Compound & Space group & Case & Method & Remark & ΔE_f [eV] \\
\hline
intermetallic Nb5In & P4/mmm & neutral Va_Nb center (next to 14 Nb), 24-atom simulation cell, In-rich chemical potentials & DFT (PBEsol) & - & 4.04 \\
sodium yttrium indium iodide (Na2YInI6) & R3 & neutral In_Na center (site 1 of 2), 30-atom supercell, referenced to the pure elements & HSE06 hybrid DFT & - & 1.91 \\
In3GaTeSe3 & Pmn21 & neutral Ga_Se center (site 3 of 3), 32-atom supercell, referenced to the pure elements & PET-OMat-S+D3(BJ) (machine-learned potential) & - & 2.78 \\
intermetallic Sc4PdGa3 & Pmm2 & neutral Va_Sc center (next to 3 Ga and 4 Pd), 32-atom supercell, referenced to the pure elements & r2SCAN+SOC & doubtful: it includes the strain energy of another functional's geometry & 3.21 \\
sodium oxide (NaO) & P63/mmc & neutral Cu_i center, 32-atom simulation cell, O-rich chemical potentials & HSE06 hybrid DFT & doubtful: it includes the strain energy of another functional's geometry & 2.27 \\
intermetallic La3CoAl3Sn2 & P31m & neutral Va_Al center, 27-atom supercell, referenced to the pure elements & r2SCAN meta-GGA & - & 1.34 \\
Sr3Bi2Se6 & R-3m & neutral Se vacancy (next to 6 Sr), 33-atom cell, from the pure elements & r2SCAN+D4 & doubtful: it includes the strain energy of another functional's geometry & 5.10 \\
La2Sn2O7 & Fd-3m & neutral O vacancy, O-rich & r2SCAN meta-GGA & - & 4.77 \\